[r2SCAN+D4] NH4SiCl3 (R3c): conventional cell volume (hexagonal axes, Z = 6) = 892.6 Å³
[DFT (r2SCAN)] Zn2WMoN4 (P-6m2): cell volume = 78.40 Å³, number of formula units Z = 1
[PET-MAD-S 1.6 (machine-learned potential)] Cs3H2F (I4/mmm): unit cell volume = 360.3 Å³, number of atoms in the cell = 12, volume per atom = 30.03 Å³
[DFT (PBEsol)] W3Mo2 (R-3m): cell volume (hexagonal axes) = 233.0 Å³, number of atoms in the cell = 15
[DFT (r2SCAN)] LiP2 (C2/m): unit cell volume (Z = 4) = 237.8 Å³
[DFT (LDA)] rutile titanium dioxide: unit-cell volume = 60.66 Å³, number of atoms in the cell = 6
[r2SCANh] zinc orthotellurate (R3): unit-cell volume (hexagonal axes, Z = 3) = 318.9 Å³
[DFT (r2SCAN)] OsP4 (C2/m): volume of the unit cell = 183.6 Å³, number of atoms in the cell = 10
[r2SCAN+rVV10] (C3H7ON)(CH4ON2)3 (P-1): unit cell volume (72 atoms) = 636.5 Å³, volume per atom = 8.840 Å³
[EAM (force field)] Ag6Cu (R-3): unit cell volume (hexagonal axes) = 346.1 Å³, number of atoms in the cell = 21
[DFT (r2SCAN)] Y4InGa12 (Im-3m): unit cell volume = 668.8 Å³, number of formula units Z = 2
[hybrid DFT (HSE06)] BaLaScHfO6 (R3): volume of the unit cell (hexagonal axes, 30 atoms) = 420.3 Å³